Calculated properties

| compound | space group | method | mean linear thermal expansion at 300 K [ppm/K] | mean linear thermal expansion from 300 to 1000 K [ppm/K] | fully quasi harmonic thermal expansion at 300 K [ppm/K] | electrons part of thermal expansion [ppm/K] | mean Gruneisen parameter at 300 K | thermal pressure at 300 K [MPa/K] |
|---|---|---|---|---|---|---|---|---|
| ZrGe | Pnma | DFT (r2SCAN) | 9.3 | 9.9 | 9.8 | 0.1 | 1.74 | 3.6 |